Computed values

When NiIrO4 [Cmmm] is calculated with DFT-r2SCAN, the total spin moment per formula unit is 0.00 μB.
When tetragonal Mg4Se3Te [I-42m] is calculated with r2SCAN+rVV10, the total spin moment per formula unit is 0.00 μB.